formula; space group; case; theory; remark; result; measured
trigonal In2Mg3S6; P3m1; -; r2SCAN+rVV10; -; "convex hull distance ΔE_hull 106 meV/atom; E_coh per atom 3.84 eV/atom; ρ_calc 3.25 g/cm^3"; -
monoclinic SnInPt2Ca; P21/m; -; r2SCAN; -; "elastic constant C11 131 GPa; elastic constant C12 78.0 GPa; elastic constant C13 95.0 GPa; elastic constant C22 121 GPa; elastic constant C23 91.9 GPa; elastic constant C33 109 GPa"; -
trigonal Re2Zn4Te5O26; P-3; -; r2SCAN+rVV10; -; formation energy -1.32 eV/atom; -
olivine-type Mg2GeSe4; -; geometry: r2SCAN; HSE06; -; calculated energy gap 2.44 eV; band gap = 2.02 eV (orthorhombic, single crystal)
spurrite (Ca5Si2O11C); -; native Si interstitial (Si_i); HSE06; further charges may be stable; "ε(+4/+2) − E_v 2.16 eV; E_c − ε(+4/+2) 4.23 eV; ε(+2/0) − E_v 3.80 eV; E_c − ε(+2/0) 2.59 eV"; -
L21 AlCrRu2; -; -; r2SCAN with spin–orbit coupling; -; m_L(Cr) with spins along the c direction -0.014 μB; -
monoclinic AlCdCuS3; Cm; (001)-plane biaxial strain: -2%; r2SCAN; without LO-TO splitting; highest-frequency Γ mode without LO–TO splitting 474 cm^-1; -
monoclinic ZnCuNi2; Cm; -; r2SCAN; -; worst-axis ρ_0λ 9.59 ×10⁻¹⁶ Ω m²; -
C36H42Cr; C2; -; r2SCAN+rVV10 shifted to the HSE06 gap; -; "refractive index extrapolated to infinite wavelength 1.82; high-frequency dielectric constant 3.30; real refractive index (589 nm) 1.89; optical birefringence (λ → ∞) 0.166; birefringence at 589 nm 0.226; Abbe's number 12"; -
tetragonal ZnAgAsO4; I-4; -; r2SCAN; signs depend on the cell's orientation; "e14 component of the piezoelectric stress tensor -0.34 C m⁻²; e15 component of the piezoelectric stress tensor -0.30 C m⁻²; e31 component of the piezoelectric stress tensor -0.68 C m⁻²; e36 component of the piezoelectric stress tensor -0.44 C m⁻²"; -
trigonal MoPbNaF6; P-31c; -; r2SCAN+U; -; "conduction-band density-of-states effective mass 1.6 m_e; effective density of states in the conduction band at 300 K 4.9e+19 cm^-3; E(next same-spin CB) − E(lowest CB) 0.42 eV; energy of the opposite-spin conduction band minimum above the CBM 0.15 eV; hole mass 3.4 m_e; DOS effective mass m*_DOS (holes) 3.0 m_e"; -
MgCd3O4; Pmmm; Cl on O's site, site 2s at 0.5 0 0.22; HSE06; further charges may be stable; "ε(+1/0) − E_v 1.29 eV; E_c − ε(+1/0) 0.00 eV"; -